| Compound | Symmetry | Case | Functional | Computed band-gap energy [eV] | experiment |
|---|---|---|---|---|---|
| zinc blende magnesium selenide | #216 | at 0.5 GPa | DFT (PBEsol) | 2.57 | MgSe (zinc blende, F-43m) at ambient pressure: band gap 4.05 eV (300 K) |
| C15H15N3O2S | #2 | - | hybrid DFT (HSE06) | 3.28 | - |
| CdCu2SiS2Te2 | #5 | +2% uniaxial strain along [001] | hybrid DFT (HSE06) | 1.60 | - |
| YCu2O4 | I41/a | -1.5% biaxial strain in the (001) plane | vdW-DF2 | 0.00 | - |
| SnLaSe | #129 | (100) surface, 12.5 Å film | hybrid DFT (HSE06) | 0.00 | - |
| Cr3O5 | #15 | - | hybrid DFT (HSE06) | 0.14 | - |
| Ni4CaO8 | #166 | -0.5% uniaxial strain along [0001] | rev-vdW-DF2+U | 0.35 | - |
| Pb3Mg3Se5Te | P3m1 | on the lattice of Cd3Mg3Se5Te | CAM-B3LYP | 3.62 | - |
| L12 TiNi3 | Pm-3m | - | HSE12s | 0.00 | - |
| Ru19La5P12 | #189 | - | DFT (r2SCAN) | 0.00 | - |
| Co2NiGa | P4/mmm | - | HSEsol | 0.00 | - |
| TlFrS4 | #1 | - | hybrid DFT (HSE06) | 2.15 | - |